First-principles data

Formula, Space group, Method, Remark, Formation energy [eV/atom], experiment
cotunnite-type ThS2, -, BEEF-vdW, -, -2.1, "formation enthalpy -626.3 kJ/mol, or -2.164 eV/atom (298 K)"
orthorhombic Y2Pd4Al5 intermetallic, Fmmm, r²SCAN, -, -0.9, -
monoclinic MgCdHgTe3 (magnesium cadmium mercury telluride), Cm, PET-MAD-S 1.6+D3(BJ) (machine-learned potential), -, -0.6, -
rhombohedral K2Ca(CO3)2, R-3m, LDA, -, -2.3, -
Na6Si2O7, C2/m, GGA-PBEsol, -, -2.1, Na6Si2O7 (phase not stated): formation enthalpy -2.5095 eV/atom (298 K)
trigonal Hf3C2N, P-3m1, GGA-PBEsol, -, -1.4, -
hexagonal Ti2PdAl3 intermetallic, P63/mmc, r²SCAN, -, -0.6, -
chalcopyrite AgAlS2, -, HSE, -, -0.9, -
CsNa2SbBr6, R3, r2SCAN+rVV10, -, -1.4, -
trigonal ordered Ga1.5Al0.5AsN, P3m1, LDA, doubtful: it includes the strain energy of another functional's geometry, -0.2, -
CsLiHgSe2, I-4m2, r²SCAN, -, -1.1, -
AlB2-type ZrB2, P6/mmm, GGA-PBEsol, -, -1.1, "formation enthalpy -308.78 kJ/mol, or -1.0668 eV/atom"